Calculated properties

Sr3As4 in #43 was studied in r2SCAN meta-GGA, where its energy of formation equals -1.15 eV per atom.

the TiSb2(112)/ZnF2(101) interface was studied in r2SCAN+rVV10, where its shortest distance across equals 1.95 Å and its interface dipole equals -0.468 eV.

Within r2SCAN+rVV10, KIn4I5 in #87 is found to have an electrons per atom (filled shells, K 3p) of 6.0, a band centre from the valence band top (filled shells, K 3p) of -14.08 eV, an electrons per atom (filled shells, In 5s) of 1.9, a band centre from the valence band top (filled shells, In 5s) of -3.26 eV, an electrons per atom (filled shells, In 5p) of 1.0 and an electrons per atom (filled shells, I 5p) of 5.3.

Eu3SbO7 in #63 was studied in r2SCAN meta-GGA, where its volume equals 13.9 Å³ per atom.

CdP2 in Pna21 was studied in r2SCAN meta-GGA, where its electron Frohlich coupling equals 0.356, its electron polaron binding equals 8.7 meV, its electron polaron mass equals 0.54 m_e, its hole Frohlich coupling equals 0.384, its hole polaron binding equals 9.3 meV and its hole polaron mass equals 0.63 m_e.

Electrons in uranyl fluoride in #166 was studied in r2SCAN+SOC (remark: The electrons are so heavy that they may hop rather than move in bands, which the calculation assumes), where its Seebeck coefficient at 600 K (doping 1e+18 per cm³) equals -865 μV/K, its Seebeck coefficient at 600 K (doping 1e+19 per cm³) equals -666 μV/K, its Seebeck coefficient at 600 K (doping 1e+20 per cm³) equals -468 μV/K and its Seebeck coefficient at 600 K (doping 1e+21 per cm³) equals -267 μV/K.

Within r2SCAN+rVV10, CuSc5Te8 in F-43m is found to have a bulk modulus of 54 GPa.

Within r2SCAN meta-GGA, Zr5ZnAl4 in #123 is found to have a volume of 19.1 Å³ per atom.

Within r2SCAN+rVV10 shifted to the HSE06 gap, K2ZrSe3 in Cmcm is found to have a refractive index at long wavelengths of 2.25, an electronic permittivity of 5.07, a refractive index at 589 nm of 2.66, a birefringence at long wavelengths of 0.229, a birefringence at 589 nm of 0.900 and an onset of direct absorption at 1 per μm of 2.01 eV.

LiRaSb in #194 was studied in r2SCAN+rVV10, where its nearest neighbours (Li–Sb) equals 2.87 Å and its nearest neighbours (Li–Ra) equals 3.73 Å.

LaSF(001) with a cubic ZnS(110) overlayer was studied in r2SCAN+rVV10 with HSE06 band edges, where its valence offset (film less substrate) equals 0.741 eV and its conduction offset (film less substrate) equals 1.79 eV.

Hf15In4Al in #123 was studied in r2SCAN meta-GGA, where its mean Bader basin volume (Hf) equals 19.9 Å³, its mean Bader basin volume (In) equals 26.1 Å³ and its mean Bader basin volume (Al) equals 21.6 Å³.

K2Hg3Ge2S8 in #41 was studied in HSE06 hybrid DFT, where its calculated least direct gap equals 3.15 eV.

The (10-3) surface of Pd3AgBi in P21/m was studied in r2SCAN+rVV10, where its surface energy equals 1.27 J/m².

Within r2SCAN meta-GGA, BaSb2O6 in P4/mmm is found to have a lowest optical phonon at the zone centre (negative if imaginary) of 122.9 cm⁻¹.

Fe5CoNi in Cm was studied in GAM, where its energy of formation equals -0.05 eV per atom.